Computed values

1. Ba3Pd2ScO9 (#164): DFT (r2SCAN) calculated E_gap 0.00 eV
2. RbKSe (#129): DFT (r2SCAN) mean atomic volume 37.3 A^3/atom
3. Er3Al5O12 garnet: DFT (r2SCAN) (remark: 4f levels left out) energy above the convex hull 0.0 meV per atom, crystallographic density D_x 6.48 g/cm³ [experiment: density = 6.397 g/cm³ (garnet)]
4. Ca2SbF (#64), (001)-oriented surface, terminated by half a plane of Ca over F, from the bulk band edges: hybrid DFT (HSE06) surface electron affinity (EA) 0.36 eV
5. MgZrAl (#189): DFT (r2SCAN) plasma frequency ω_p 2.47 eV, rms Fermi velocity ⟨v_F²⟩^(1/2) 2.66 ×10⁵ m/s, ρ_0 × λ 27.2 ×10⁻¹⁶ Ω m², ħω_p,min 1.22 eV, Drude plasma energy (maximum over directions) 3.92 eV, ρλ along the most favorable axis 11.5 ×10⁻¹⁶ Ω m²
6. Ba8Sb4OF2 (#139): r2SCAN+rVV10 energy above the convex hull 7 meV per atom, E_coh 4.37 eV atom⁻¹, crystallographic density D_x 5.34 g/cm³, formation energy E_f calculated with spin–orbit coupling (SOC) -2.128 eV atom⁻¹
7. MnScZrS4 (#74), (013)-oriented surface: DFT (r2SCAN) surface energy per unit area 0.75 J m-2
8. CaAgScSe3 (#63): r2SCAN with spin–orbit coupling valence-band spin splitting Δ_v 0.00 meV, valence-band spin-splitting constant 0.00 eV Å, conduction-electron spin splitting 0.00 meV, conduction-band spin-splitting constant α 0.00 eV Å
9. Ba2SrS3 (P-3m1): hybrid DFT (HSE06) a-axis length 4.441 Å, unit cell dimension c 10.90 Å, crystallographic density D_x 4.089 g/cm³, mean distance to the closest neighbouring atom 3.125 Å, mean nearest-neighbour (NN) distance of sulfur for a coordination number of 6 3.143 Å
10. CoFeV4O12 (#1): r2SCAN+U Co 3d electron count per atom (filled states) 7.1, centroid of the occupied Co 3d PDOS (E_VBM = 0) -3.60 eV, Fe 3d electron count per atom (filled states) 6.1, centroid of the occupied Fe 3d PDOS (E_VBM = 0) -3.57 eV, V 3d electron count per atom (filled states) 2.9, centroid of the occupied V 3d PDOS (E_VBM = 0) -5.07 eV
11. LaPt2Zn (#59): DFT (r2SCAN) La 5d partial density of states at the Fermi level per eV per La atom 0.46, La 4f partial density of states at the Fermi level per eV per La atom 0.059, Pt 5d partial density of states at the Fermi level per eV per Pt atom 0.15, Zn 3d partial density of states at the Fermi level per eV per Zn atom 0.009
12. RbGaH4 (#216), under biaxial strain of +0.5% in the (111) plane: DFT (LDA) mean atomic volume 15.6 A^3/atom